[r²SCAN] La36W5O66(SO6) [#2]: energy of formation = -3.43 eV/atom
[r²SCAN] Pd4Au5Zn2 [#10]: energy of formation = -0.24 eV/atom